In₃ScO₆ (R3) | PBE | unit cell volume (hexagonal axes, Z = 3): 391.6 Å³ | volume per atom: 13.05 Å³
LiCu3Bi8Te2 (P3m1) | r2SCAN+rVV10 | unit cell volume (Z = 1): 407.5 Å³
CdCl2-type CoCl₂ (R3̄m) | LDA | cell volume V (hexagonal axes): 165.1 Å³ | number of atoms in the cell: 9 | volume per atom: 18.34 Å³
Y₂Ru₂Al (Immm) | r²SCAN | volume of the unit cell (10 atoms): 200.4 Å³